DFT results

Crystal  Space group  Functional  Main component V$_{zz}$ of the EFG tensor at Mn [×10²¹ V/m²]  Asymmetry parameter of the electric field gradient at Mn  Magnitude of the Mn quadrupole coupling constant [MHz]  Maximum manganese nuclear quadrupole resonance (NQR) frequency [MHz]  Main component V$_{zz}$ of the EFG tensor at Rh [×10²¹ V/m²]  Asymmetry parameter of the electric field gradient at Rh
MnPdRhS$_{4}$  Imma  r2SCAN  -1.12  0.32  8.94  2.63  -1.94  0.58